Calculated properties

Task: estimate the DFT-LDA result for Ba2GaNbO6 (#123).
Answer: unit cell volume (10 atoms) 128.3 Å³

Task: estimate the MACE-MPA-0 (machine-learned potential) result for NaNbO3 (#160).
Answer: unit cell volume (hexagonal axes, Z = 3) 196.8 Å³ and volume per atom 13.12 Å³

Task: estimate the DFT (PBE) result for Zr3Pb (#221).
Answer: cell volume V (Z = 1) 91.88 Å³ and volume per atom 22.97 Å³

Task: estimate the DFT (PBEsol) result for Sc3Hf11C13 (#166).
Answer: unit-cell volume (hexagonal axes, Z = 6) 2059 Å³

Q: What does HSE06 hybrid DFT give for BaAlSb2O8 (P-3m1)?
A: The unit-cell volume is 198.4 Å³, the number of formula units Z is 1 and the volume per atom is 16.53 Å³.

Task: estimate the DFT (PBEsol) result for BeHg2Se3 (#36).
Answer: volume of the unit cell 575.0 Å³ and number of formula units Z 4

Task: estimate the HSE12s result for LuPd2Ag (#12).
Answer: unit-cell volume (8 atoms) 140.7 Å³

Task: estimate the r2SCAN meta-GGA result for Cs3Nb2BiO9 (#164).
Answer: unit cell volume (Z = 1) 218.7 Å³

Q: What does r2SCAN meta-GGA give for EuV2O6(IO3) (Pbcm)?
A: The unit cell volume is 718.1 Å³ and the number of atoms in the cell is 52.

Q: What does PBE0 give for Sm2O3 (C2/m)?
A: The cell volume (30 atoms) is 447.9 Å³.

Task: estimate the PET-MAD-S 1.6 (machine-learned potential) result for LaAl2Ge2 (#164).
Answer: conventional cell volume (5 atoms) 112.1 Å³

Q: What does r2SCAN+rVV10 give for La11Rh4In9 (#65)?
A: The volume of the unit cell is 1311 Å³ and the number of atoms in the cell is 48.

Q: What does r2SCAN meta-GGA give for AcPdGaSi2 (#107)?
A: The unit cell volume (10 atoms) is 200.1 Å³ and the volume per atom is 20.01 Å³.

Task: estimate the r2SCAN meta-GGA result for NaBaTeF (#129).
Answer: volume of the unit cell 220.4 Å³ and number of atoms in the cell 8

Q: What does r2SCAN+rVV10 give for RbCeSnSe3 (P21/m)?
A: The volume of the conventional unit cell is 413.2 Å³, the number of atoms in the cell is 12 and the volume per atom is 34.43 Å³.

Q: What does PBE+D3(BJ) give for Ta2Mo2S5Se3 (#6)?
A: The unit-cell volume is 227.8 Å³ and the number of formula units Z is 1.

Q: What does SOGGA give for HfTi3CN (Amm2)?
A: The conventional cell volume is 157.5 Å³ and the number of formula units Z is 2.

Q: What does DFT (PBE) give for Co2NBr (P3m1) (remark: doubtful)?
A: The unit cell volume (4 atoms) is 58.13 Å³.

Q: What does r2SCAN meta-GGA give for Ta2Ge3 (#139)?
A: The unit cell volume (Z = 2) is 163.3 Å³.

Q: What does r2SCAN+rVV10 give for Sc3As2S (Immm)?
A: The cell volume is 232.9 Å³ and the number of atoms in the cell is 12.

Task: estimate the r2SCAN meta-GGA result for BaNi2In2 (#12).
Answer: volume of the unit cell 227.7 Å³, number of atoms in the cell 10 and volume per atom 22.77 Å³

Task: estimate the r2SCAN meta-GGA result for ordered CrIn0.5Ga0.5O3 (#6) (remark: doubtful: the cells may differ in a second way, such as a distortion that only some of them made, so their differences needn't come from the stated change).
Answer: cell volume V (10 atoms) 108.3 Å³

Q: What does r2SCAN meta-GGA give for CsMnTe2 (#119)?
A: The cell volume V (8 atoms) is 303.9 Å³.

Task: estimate the PET-OMat-S (machine-learned potential) result for MoRh3Zn2 (#123).
Answer: unit-cell volume (6 atoms) 84.74 Å³

Q: What does DFT (PBE) give for AuSn8Sb (#21)?
A: The volume of the conventional unit cell is 566.4 Å³ and the number of atoms in the cell is 20.

Q: What does GFN1-xTB (tight binding) give for ordered Sn0.25Si1.75GeC (#156)?
A: The unit cell volume (16 atoms) is 271.2 Å³.

Task: estimate the r2SCAN meta-GGA result for Sc8OS3 (#166).
Answer: volume of the conventional unit cell (hexagonal axes, 36 atoms) 699.5 Å³

Task: estimate the DFT (PBEsol) result for MgAs4O8 (#2) (remark: doubtful: it relaxed to a cell whose proportions differ from the given one's by over 8%).
Answer: volume of the conventional unit cell (13 atoms) 181.8 Å³

Q: What does r2SCAN meta-GGA give for SrCaGe (#189)?
A: The unit cell volume is 275.6 Å³ and the number of atoms in the cell is 9.

Task: estimate the r2SCAN meta-GGA result for Ca5Ga6O14 (#8).
Answer: cell volume 678.5 Å³ and number of atoms in the cell 50

Task: estimate the r2SCAN meta-GGA result for CaScZnGaAs2O2 (#160).
Answer: unit cell volume (hexagonal axes) 421.2 Å³ and number of formula units Z 3

Q: What does r2SCAN meta-GGA give for Mo4ReC5 (#187)?
A: The conventional cell volume is 102.5 Å³ and the number of atoms in the cell is 10.